crystal, space group, method, mean linear thermal expansion at 300 K [ppm/K], mean linear thermal expansion from 300 to 1000 K [ppm/K], fully quasi harmonic thermal expansion at 300 K [ppm/K], mean Gruneisen parameter at 300 K, thermal pressure at 300 K [MPa/K], zero point swelling [% of volume]
ordered Mg0.75Zn0.25O, Cm, r2SCAN meta-GGA, 4.7, 6.7, 4.8, 0.68, 1.8, 0.87